Simulation summary

intermetallic CaAu6Al (P4/mmm) by r2SCAN → average Bader charge of Ca 1.49 e, average Bader charge of Au -0.59 e, average Bader charge of Al 2.07 e
titanium ruthenium bromide TiRuBr6 (P-31m) by rev-vdW-DF2 → calculated E_gap 0.60 eV